Computed values

Formula, Symmetry, Functional, Remark, Result
Bi1 Co2 K3 O6, C2/m, HSE, not the ground state, volume of the unit cell (Z = 2) 327.1 Å³
Ba2 P4 Si1 Ti1, Fddd, r²SCAN, -, volume of the unit cell (64 atoms) 1681 Å³
Bi1 S3 Sb1, R3m, rev-vdW-DF2, -, "unit-cell volume (hexagonal axes, Z = 3) 377.7 Å³; volume per atom 25.18 Å³"
Eu1 Mn1 Si1, P63/mmc, r²SCAN, -, cell volume 134.3 Å³; number of atoms in the cell 6
Fe6 Ga1 Ir7, R-3, r²SCAN, -, unit-cell volume (hexagonal axes) 564.9 Å³; number of atoms in the cell 42
double perovskite barium indium tantalate, -, HSE, -, cell volume (Z = 4) 569.8 Å³; volume per atom 14.24 Å³
TiAuZnSn, Pmmm, r²SCAN, -, unit cell volume (4 atoms) 69.69 Å³
Ca1 S3 Sn2, I4/mmm, HSE, -, unit-cell volume 290.3 Å³; number of formula units Z 2
Co1 K1 O8 Si3, P-1, PBE+U, -, volume of the unit cell 390.8 Å³; number of formula units Z 2; volume per atom 15.03 Å³
Bi8 Cd1 O24 Sr3, P-31m, r²SCAN+rVV10, -, unit-cell volume (Z = 1) 550.8 Å³
ThSi2-type yttrium disilicide, I41/amd, HISS, -, unit cell volume (Z = 4) 227.0 Å³
Ge1 In1 Te3, R-3, HSE, -, "volume of the unit cell (hexagonal axes, Z = 6) 1030 Å³"
Ir1 Ni1 O6 Sr2, P4/m, r²SCAN, -, unit-cell volume (Z = 1) 119.4 Å³
Ir8 Zr1, I4/mmm, GFN1-xTB (tight binding), -, unit cell volume 298.4 Å³; number of atoms in the cell 18; volume per atom 16.58 Å³
Mg9 Pd3 Sr1, C2/m, r²SCAN, -, unit cell volume (Z = 2) 541.1 Å³; volume per atom 20.81 Å³
Au1 La1 O1, P4/nmm, r²SCAN, -, unit cell volume (Z = 2) 124.0 Å³